Calculated properties

trigonal C1 In2 N1 Y4 (No. 164) / r2SCAN / 450 nm reflectance 42 % / 550 nm reflectance 45 % / 633 nm reflectance 50 % / 650 nm reflectance 51 %
orthorhombic Ge2 Pt1 (No. 58) / r2SCAN / enthalpy of formation -0.3 eV/atom
hexagonal Mg3 Ni1 Ru2 Sn3 (No. 189) / HSE06 / calculated band-gap energy 0.0 eV
monoclinic Ir1 K3 O6 Zn2 (No. 12) / r2SCAN / size of the spin moment per iridium atom with spin-orbit interaction included 0.74 μ_B
Fm-3m KCl(110) on Immm K2PtS2(011), fit 2 / r2SCAN+rVV10 with HSE06 band edges / VBO (KCl relative to K2PtS2) -3.14 eV / CBO (KCl relative to K2PtS2) 1.05 eV
Cs3RbPb4Br12 (Im-3m) / PET-OMAD-S (machine-learned potential) / atomic volume 40 Å³/atom
CoPd4Al5 (P4/mmm), (101) surface, 8.7 Å film / r2SCAN (remark: doubtful) / surface energy γ 2.0 J m⁻²
monoclinic Hg2 O4 Pb1 (No. 12) / r2SCAN / average partial charge on lead by Bader partitioning 2.12 e / average partial charge on mercury by Bader partitioning 0.98 e / average partial charge on oxygen by Bader partitioning -1.02 e
monoclinic Cd2 Ni2 O6 Pb1 (No. 12) / HSE06 / calculated minimum direct energy gap 1.58 eV / calculated band-gap energy (incl. SOC) 1.59 eV
triclinic Ag2 Al1 As1 S4 (No. 1) / r2SCAN shifted to the HSE06 gap / calculated absorption onset relative to the band gap 0.43 eV / absorption threshold for vertical transitions at α = 10 μm⁻¹ 2.87 eV / coefficient of direct absorption for 589 nm light 0.00 per μm / ideal PCE at 0.5 μm absorber thickness (direct transitions only) 6.2 %
trigonal C4 Mo2 Si1 Ta1 (No. 156) / HSE12 / minimum optical phonon frequency ω_min at the Γ point (imaginary modes negative) 96.43 1/cm
Zr2NiAu (Amm2) / r2SCAN / atomic volume 19 Å³/atom
tetragonal Al1 Mn1 Pt2 (No. 139) / r2SCAN with spin–orbit coupling / anisotropy constant K 7.59 MJ/m³ / MCA energy 2.8 meV per magnetic atom
cubic CsLiMoO4 / r2SCAN / average partial charge on cesium by Bader partitioning 0.91 e / average partial charge on lithium by Bader partitioning 0.90 e / average partial charge on molybdenum by Bader partitioning 2.70 e / average partial charge on oxygen by Bader partitioning -1.13 e
rhombohedral N3 W1 Y1 (No. 161) / r2SCAN (remark: signs depend on the cell's orientation) / purely electronic Pockels coefficient r33 4.14 pm/V / purely electronic Pockels coefficient r51 0.96 pm/V / purely electronic Pockels coefficient r13 0.73 pm/V / purely electronic Pockels coefficient r22 0.07 pm/V
Sr3BiN (Pm-3m), La on Sr's site / r2SCAN+rVV10 with HSE06 band edges / transition level ε(+1/0) measured from the VBM 0.92 eV / transition level ε(+1/0) measured down from the CBM 0.01 eV